We ran r²SCAN on Ni₉V₂As (#123) and found that its magnetization is 0.16 T and its spin polarisation P(EF) is 42 %.
We ran r²SCAN on La2Pd4Zn3Ge (P-4m2) and found that its number of electrons in occupied 5d states per La atom is 2.2, its normalized first moment of the occupied La 5d projected density of states about EF is -2.46 eV, its number of electrons in occupied 4f states per La atom is 0.2, its normalized first moment of the occupied La 4f projected density of states about EF is -1.93 eV, its number of electrons in occupied 4d states per Pd atom is 9.4 and its normalized first moment of the occupied Pd 4d projected density of states about EF is -3.27 eV.
When Sn₃Ag₂Sr₃ (#63) is calculated with r²SCAN, the nearest-neighbour bond length d(Ag–Sn) is 2.83 Å, the nearest-neighbour bond length d(Sr–Ag) is 3.40 Å and the nearest-neighbour bond length d(Sr–Sn) is 3.41 Å.
When CuPt₂ScLa (#119) is calculated with r²SCAN, the La 5d projected DOS at the Fermi level (states/eV per La atom) is 0.66, the La 4f projected DOS at the Fermi level (states/eV per La atom) is 0.069, the Sc 3d projected DOS at the Fermi level (states/eV per Sc atom) is 0.60, the Pt 5d projected DOS at the Fermi level (states/eV per Pt atom) is 0.12 and the Cu 3d projected DOS at the Fermi level (states/eV per Cu atom) is 0.075.
We ran r²SCAN on Fe₈GeTe₇ (#99) and found that its volume per atom is 24.4 Å3/atom.
We ran r²SCAN on SrRhH5 (Pbcm) and found that its C44 is 33.4 GPa, its C55 is 28.8 GPa and its C66 is 24.5 GPa.
We ran HSE03 on RbInPo (Cmcm) and found that its theoretical bandgap is 0.00 eV.
When Ti₂PbBaO₆ (#38) is calculated with r2SCANh, the theoretical bandgap is 3.53 eV.
We ran HSE06 on C14H18N2OS (P-1) and found that its theoretical smallest valence-to-conduction band separation at the same k-point is 4.34 eV and its theoretical band-gap energy (incl. SOC) is 4.24 eV.
We ran PBEsol on NiRhTa (#194) and found that its intrinsic resistivity at 300 K is 24.2 μΩ·cm.
We ran r2SCAN+U on La2NiMnO6 (P21/c) and found that its C44 is 71.1 GPa, its C55 is 88.7 GPa, its C66 is 87.2 GPa, its C15 is -3.5 GPa, its C25 is 3.7 GPa and its C35 is -2.0 GPa.
When PaSeSBr (#156) is calculated with r2SCAN+rVV10, the average QTAIM charge of Pa is 2.27 e, the average QTAIM charge of Se is -0.84 e, the average QTAIM charge of S is -0.93 e and the average QTAIM charge of Br is -0.50 e.